First-principles data

Crystal & Space group & Method & Remark & Result \\
\hline
Pu$_{3}$F$_{8}$ & Pm-3m, no. 221 & r2SCAN+U & - & total magnetic moment 16.00 μB per formula unit \\
HfAgCsS$_{3}$ & Cmcm, no. 63 & r2SCAN+rVV10 & - & total magnetic moment 0.00 μB/formula unit \\
MnSe & Fm-3m, no. 225 & PBE & other calculations of this phase find no net moment & net magnetic moment per formula unit 4.16 μB \\
CaLu2O4 & Cmcm & r2SCAN & - & total spin moment per formula unit 0.00 μB \\
orthorhombic SiP$_{2}$ & Pbam, no. 55 & r2SCAN+rVV10 & - & net magnetic moment per formula unit 0.00 μB \\
CdAsP & P4$_{1}$2$_{1}$2, no. 92 & r2SCAN+rVV10 & - & magnetic moment 0.00 μB per formula unit \\
Ni$_{2}$CdMn & I4/mmm, no. 139 & PBEsol & - & total magnetic moment 0.00 μB per formula unit \\
MnSbTe$_{4}$ & C2/m, no. 12 & r2SCAN+rVV10 & - & net moment per formula unit 2.9 μB \\
K$_{3}$CsO & P-3m1, no. 164 & r2SCAN & - & net moment 0.00 μB per formula unit \\
PdCo$_{4}$Fe & P3m1, no. 156 & LAK & another spin order may be lower & magnetic moment 10.55 μB/formula unit \\
PtCo & P4/nmm, no. 129 & PBEsol & - & total magnetic moment 2.09 μB/formula unit \\
NiTe$_{6}$O$_{13}$ & R-3, no. 148 & r2SCAN+U & - & net moment 0.00 μB/formula unit \\
VPt2Se6 & P-3m1 & LDA & another spin order may be lower & magnetic moment 1.26 μB per formula unit \\
VNbO4 & P21 & PBEsol & another spin order may be lower & net magnetic moment 1.99 μB/formula unit \\
YLiSiO$_{4}$ & P2$_{1}$/c, no. 14 & HSE06 & - & total spin moment 0.00 μB per formula unit \\
CuCo$_{4}$Ta$_{3}$ & Pmmm, no. 47 & PBEsol & another spin order may be lower & total spin moment 0.81 μB/formula unit \\
MnTiF7 & Imma & r2SCAN+U & the magnetic order is undecided & magnetic moment per formula unit 4.00 μB \\
MnP & P213 & PBE & - & magnetic moment per formula unit 0.00 μB \\
Mo$_{2}$SrO$_{4}$ & P2$_{1}$/m, no. 11 & r2SCAN & - & net moment 0.00 μB/formula unit \\
Cs2Ag3GaTe4 & Ibam & r2SCAN+rVV10 & - & magnetic moment 0.00 μB/formula unit \\
Sn$_{15}$MoGe$_{8}$Si$_{7}$Sb & P1, no. 1 & r2SCAN & - & total spin moment 0.00 μB per formula unit \\
Ti3C2N & P4/nmm & r2SCAN & - & magnetic moment 0.00 μB per formula unit \\
BiNiCeH$_{2}$ & P6$_{3}$/mmc, no. 194 & r2SCAN & the magnetic order is undecided & magnetic moment per formula unit 0.00 μB \\
Pt$_{5}$Co$_{3}$Fe$_{2}$ & P4/mmm, no. 123 & HSE06 & another spin order may be lower & net magnetic moment 14.85 μB per formula unit \\